Computed values

When ordered Mg0.625Zn0.375 (C2/m) is calculated with r2SCAN, the hyperbolic bandwidth is 0.00 eV and the average interband ε₂ between 800 and 2500 nm is 84. We ran r2SCAN on Pd2PtZn8 (C2/m) and found that its hyperbolic bandwidth is 0.00 eV and its average interband ε₂ between 800 and 2500 nm is 27.